{"compound": "MnAlSi", "space_group": "P4/nmm", "method": "r²SCAN", "maximum atomic magnetic moment μ_max [μB]": 2.20, "saturation magnetisation μ_0M_s [T]": 0.60, "abs(P(EF)) [%]": 25, "energy advantage of parallel spin alignment over the best alternative arrangement [meV per magnetic atom]": 21}
{"compound": "orthorhombic La3Sn2Ge3", "space_group": "No. 63", "method": "r2SCAN+rVV10", "remark": "the magnetic order is undecided", "maximum atomic magnetic moment μ_max [μB]": 0.18, "saturation magnetisation μ_0M_s [T]": 0.03, "abs(P(EF)) [%]": 7, "energy advantage of parallel spin alignment over the best alternative arrangement [meV per magnetic atom]": 0.0}
{"compound": "monoclinic MgNi2Cl6", "space_group": "No. 12", "method": "r2SCAN+U", "remark": "the magnetic order is undecided", "maximum atomic magnetic moment μ_max [μB]": 1.68, "saturation magnetisation μ_0M_s [T]": 0.00, "energy advantage of parallel spin alignment over the best alternative arrangement [meV per magnetic atom]": 0.0}
{"compound": "orthorhombic UMgAl3", "space_group": "No. 65", "method": "r²SCAN", "maximum atomic magnetic moment μ_max [μB]": 2.38, "saturation magnetisation μ_0M_s [T]": 0.00, "abs(P(EF)) [%]": 0.0, "energy advantage of parallel spin alignment over the best alternative arrangement [meV per magnetic atom]": -101.5}
{"compound": "monoclinic KCrSn2O6", "space_group": "No. 6", "method": "r2SCAN+U", "remark": "the magnetic order is undecided", "maximum atomic magnetic moment μ_max [μB]": 2.49, "saturation magnetisation μ_0M_s [T]": 0.00, "energy advantage of parallel spin alignment over the best alternative arrangement [meV per magnetic atom]": 0.0}
{"compound": "monoclinic LiCrV3O5", "space_group": "No. 11", "method": "r2SCAN+U", "maximum atomic magnetic moment μ_max [μB]": 2.41, "saturation magnetisation μ_0M_s [T]": 0.00, "energy advantage of parallel spin alignment over the best alternative arrangement [meV per magnetic atom]": -354}
{"compound": "trigonal manganese(II) perrhenate", "space_group": "No. 164", "method": "r2SCAN+rVV10", "maximum atomic magnetic moment μ_max [μB]": 4.09, "saturation magnetisation μ_0M_s [T]": 0.00, "energy advantage of parallel spin alignment over the best alternative arrangement [meV per magnetic atom]": -8}
{"compound": "orthorhombic CsFe2O3(OH)", "space_group": "No. 40", "method": "GGA-PBE", "maximum atomic magnetic moment μ_max [μB]": 3.12, "saturation magnetisation μ_0M_s [T]": 0.00, "energy advantage of parallel spin alignment over the best alternative arrangement [meV per magnetic atom]": -681}